## tetragonal KLiUF8 (space group I-4)
HSE06 hybrid DFT results
net moment: 0.00 μB/atom

## rhombohedral Sr4Ag2C6Se5 (space group R32)
r2SCAN+rVV10 results
energy of formation: -1.09 eV/atom